{"formula": "copper gallium sulfide (101) with a mercuric fluoride (110) overlayer", "xc": "r²SCAN+rVV10", "work of separation [J/m²]": 1.17, "shortest distance across [Å]": 1.82}
{"formula": "Ir3Ru2Gd2B4", "sg": "Fmmm, No. 69", "xc": "r²SCAN", "volume [Å³/atom]": 14}
{"formula": "PdNi2Mn", "sg": "P4/mmm, No. 123", "xc": "r²SCAN", "quadrupole coupling size (Ni) [MHz]": 4.28, "highest NQR line (Ni) [MHz]": 2.37, "field gradient Vzz (Pd) [×10²¹ V/m²]": -0.71, "field gradient's asymmetry (Pd)": 0.00, "quadrupole coupling size (Pd) [MHz]": 11.3, "highest NQR line (Pd) [MHz]": 3.38}
{"formula": "Zn5Y4Si6", "sg": "Cmc2_1, No. 36", "xc": "r²SCAN", "states at the Fermi level [per eV per atom]": 0.085}
{"formula": "Mg2K2AsP", "sg": "P4mm, No. 99", "case": "point defect V_P, in the growth that favours it most", "xc": "r²SCAN+rVV10 with HSE06 band edges", "formation energy with Fermi level at valence band top (charge +3) [eV]": -0.38, "formation energy with Fermi level at valence band top (charge +2) [eV]": -0.59, "formation energy with Fermi level at valence band top (charge +1) [eV]": -0.10, "formation energy with Fermi level at valence band top (charge 0) [eV]": 1.85, "formation energy with Fermi level at valence band top (charge -1) [eV]": 4.38, "formation energy with Fermi level at valence band top (charge -2) [eV]": 7.15}
{"formula": "InxGa1−xP (x = 0.5)–aluminum arsenide heterointerface, strained to GaAs (110)", "xc": "HSE06+SOC", "electron barrier from the first layer into the second [eV]": -0.060, "hole barrier from the first layer into the second [eV]": 0.084, "theoretical first layer's gap [eV]": 1.945, "theoretical second layer's gap [eV]": 1.969}
{"formula": "Co4Ir2MoW", "sg": "Amm2, No. 38", "xc": "PBEsol", "lowest optical phonon at the zone centre (negative if imaginary) [cm⁻¹]": 100.2}
{"formula": "La2Ir4Ge3P", "sg": "P-4m2", "xc": "r²SCAN", "unscreened plasma energy of free electrons [eV]": 3.31, "least unscreened plasma energy over polarisations [eV]": 1.65, "lowest plasmon [eV]": 16.53, "sunlight absorbed by an opaque piece [%]": 47, "daylight through a 10 nm film [%]": 33, "width of hyperbolic range [eV]": 0.00}
{"formula": "TbCeRb2Se4", "sg": "P2/m, No. 10", "xc": "r²SCAN+rVV10", "nearest neighbours (Tb–Se) [Å]": 2.90, "nearest neighbours (Ce–Se) [Å]": 2.98, "nearest neighbours (Rb–Se) [Å]": 3.39}
{"formula": "Zn12Ni5Ca2", "sg": "R-3m, No. 166", "xc": "r²SCAN", "plasma frequency [eV]": 3.91, "rms Fermi velocity [×10⁵ m/s]": 4.34, "resistivity times mean free path [×10⁻¹⁶ Ω m²]": 15.0, "lowest plasma frequency [eV]": 3.36, "highest plasma frequency [eV]": 4.83, "resistivity times mean free path along best axis [×10⁻¹⁶ Ω m²]": 10.4}
{"formula": "BaCaV2Ni2Sb4", "sg": "C222", "xc": "vdW-DF", "net moment [μB/atom]": 0.3}
{"formula": "Sc2V3O8", "sg": "Cmc21", "xc": "r²SCAN", "remark": "the magnetic order is undecided", "largest atomic moment [μB]": 1.35, "magnetisation [T]": 0.40, "lead of parallel spins over the best other order [meV per magnetic atom]": 1}
{"formula": "Zn6TiMg5", "sg": "Cmmm, No. 65", "xc": "r²SCAN", "interband ε2 (3 eV)": 17, "interband ε2 (5 eV)": 3.0}
{"formula": "UAc2Tl2S6", "sg": "C2/m, No. 12", "xc": "r²SCAN+rVV10", "energy of formation [eV/atom]": -1.7}
{"formula": "InRh4Sc5", "sg": "P4/mmm, No. 123", "xc": "r²SCAN", "bulk modulus [GPa]": 94}
{"formula": "LaRbSe2", "sg": "R-3m, No. 166", "case": "on the lattice of RbLaS2", "xc": "PBEsol+D3", "bulk modulus [GPa]": 53}
{"formula": "Ga3B4N6As", "sg": "R3m, No. 160", "case": "on the lattice of Al3B4N6As", "xc": "vdW-DF-C09", "density of states within about 0.4 eV of the Fermi level [states/eV per atom]": 0.038}
{"formula": "AlIn2B2N5", "sg": "R3m, No. 160", "xc": "PET-OMat-S (machine-learned potential)", "elastic constant C11 [GPa]": -1752, "elastic constant C12 [GPa]": 2108, "elastic constant C13 [GPa]": 100.9, "elastic constant C33 [GPa]": 492.4, "elastic constant C44 [GPa]": -30.42}
{"formula": "Ga2MgLiBr5", "sg": "Cmc2_1, No. 36", "xc": "r²SCAN+rVV10", "nearest neighbours (Li–Br) [Å]": 2.45, "nearest neighbours (Mg–Br) [Å]": 2.68, "nearest neighbours (Ga–Br) [Å]": 2.87}
{"formula": "Pt4Ca3Si2", "sg": "C2/m, No. 12", "xc": "r²SCAN", "electrons per atom (filled shells, Pt 5d)": 9.2, "band centre from the Fermi level (filled shells, Pt 5d) [eV]": -3.44, "electrons per atom (filled shells, Si 3p)": 3.0, "band centre from the Fermi level (filled shells, Si 3p) [eV]": -3.81}
{"formula": "Gd7ScMo12O48", "sg": "Cm", "xc": "r²SCAN", "remark": "the magnetic order is undecided", "largest atomic moment [μB]": 6.86, "magnetisation [T]": 0.07, "lead of parallel spins over the best other order [meV per magnetic atom]": 0.0}
{"formula": "Th2TlK3Se6", "sg": "C2/m, No. 12", "xc": "r²SCAN+rVV10", "field gradient Vzz (Tl) [×10²¹ V/m²]": 10.2, "field gradient's asymmetry (Tl)": 0.39, "field gradient Vzz (Th) [×10²¹ V/m²]": 13.6, "field gradient's asymmetry (Th)": 0.58, "quadrupole coupling size (Th) [MHz]": 1020, "highest NQR line (Th) [MHz]": 289}
{"formula": "VSTe", "sg": "I212121", "case": "on the lattice of SnSTe", "xc": "HSE06", "largest spin moment on one atom [μB]": 1.546}
{"formula": "IrRuCaB2", "sg": "I-4m2, No. 119", "xc": "r²SCAN", "absorption of a small sphere in water (400 to 700 nm) [μm²/μm³]": 13, "absorption of a small sphere in water (700 to 1350 nm) [μm²/μm³]": 6.7}
{"formula": "InAuAg2", "sg": "I-4m2, No. 119", "xc": "r²SCAN", "states at Fermi level with spin-orbit coupling [per eV per atom]": 0.27}
{"formula": "Ir3MgCa2Ge4", "sg": "P-4m2, No. 115", "xc": "r²SCAN", "unscreened plasma energy of free electrons [eV]": 4.24, "least unscreened plasma energy over polarisations [eV]": 2.84, "lowest plasmon [eV]": 16.77, "plasmonic quality −ε1/ε2 at 633 nm": 0.88, "sunlight absorbed by an opaque piece [%]": 36, "daylight through a 10 nm film [%]": 40}
{"formula": "Fr4OCl2(100) slab", "sg": "I4/mmm, No. 139", "case": "5.8 Å film", "xc": "r²SCAN", "surface electron affinity [eV]": 0.9}
{"formula": "AgCu3Cl4", "sg": "I-42m, No. 121", "case": "+0.8% biaxial strain in the (001) plane", "xc": "GW (G0W0@HSE06)", "theoretical band gap [eV]": 2.5}
{"formula": "CdPbLi2O4", "sg": "I-42m, No. 121", "xc": "r²SCAN", "energy of formation [eV/atom]": -1.5}
{"formula": "NiCoTe2", "sg": "P-4m2", "xc": "r²SCAN", "remark": "With all its spins parallel, the crystal lies 38 meV per spin above this order in r2SCAN+rVV10, which is far less than in the model. So its spins don't follow the model, and none of these values can be relied on", "Neel temperature [K]": 459, "mean field temperature [K]": 584, "magnon bandwidth [meV]": 213}
{"formula": "Fe2LaGeC", "sg": "Cmcm, No. 63", "xc": "r²SCAN", "elastic constant (C11) [GPa]": 194, "elastic constant (C12) [GPa]": 56.1, "elastic constant (C13) [GPa]": 96.2, "elastic constant (C22) [GPa]": 211, "elastic constant (C23) [GPa]": 39.8, "elastic constant (C33) [GPa]": 177}
{"formula": "chalcopyrite CuGaS2", "sg": "I-42d", "xc": "an optimally tuned hybrid (PBE-based)", "tuned share of exact exchange at short range [%]": 25.7, "spread of the Wannier function that it's tuned on [Å²]": 3.21}